DFT results

According to r2SCAN, CaLaRh2Ge2 in Pmma, orthorhombic has a ΔH_f of -0.9 eV atom⁻¹.

According to r²SCAN+U+rVV10, MgV2O5 in Cmcm, orthorhombic has a ΔH_f of -2.6 eV atom⁻¹.